{"formula": "Ge₃Si₁₃", "sg": "P1", "case": "point defect Va_Si, lattice site 1a (0.5 0.56 0.81), growth environment most favourable for its incorporation", "xc": "r2SCAN with HSE06 band edges", "remark": "further charges may be stable", "ΔHf (EF = E_VBM + Eg/2) [eV]": 3.45}
{"formula": "Ge₇Si₂₅", "sg": "P1", "case": "point defect Va_Ge, lattice site 1a (1.0 0.99 0.25), growth environment most favourable for its incorporation", "xc": "r2SCAN with HSE06 band edges", "remark": "further charges may be stable", "ΔHf (EF = E_VBM + Eg/2) [eV]": 3.69}
{"formula": "BaMg₃TiN₄", "sg": "Cm", "case": "point defect Va_Ti, Δμ at the growth limit of lowest defect ΔHf", "xc": "r2SCAN with HSE06 band edges", "remark": "further charges may be stable", "ΔHf (EF = E_VBM + Eg/2) [eV]": 5.08}
{"formula": "Dy₂OS₂", "sg": "Pnma", "case": "point defect F_S, 4c site (0.4, 0.25, 0.01), most favorable growth conditions for this defect", "xc": "r2SCAN with HSE06 band edges", "remark": "further charges may be stable", "ΔHf (EF = E_VBM + Eg/2) [eV]": 0.00}